DFT results

CuAu-I ordered InGaAs2 in P-4m2, Sn on In's site next to Sn on In's site, an ordered alloy by HSE (remark: Sn_In–Sn_In(+2) can rearrange into a lower defect; shallow levels aren't counted) => only stable defect charge 2 e
α-Ge, aluminum-boron pair (AlGe–BGe) by HSE (remark: shallow levels aren't counted) => only stable defect charge -2 e
α-quartz GeO2 in P3121, Si on Ge's site by HSE (remark: shallow levels aren't counted) => only stable defect charge 0 e
diamond cubic Si in Fd-3m, bismuth-nitrogen pair (BiSi–NSi) by HSE (remark: shallow levels aren't counted) => only stable defect charge 0 e
monoclinic Ga2O3, fluorine-fluorine pair (FO–FO) by HSE (remark: shallow levels aren't counted) => only stable defect charge 2 e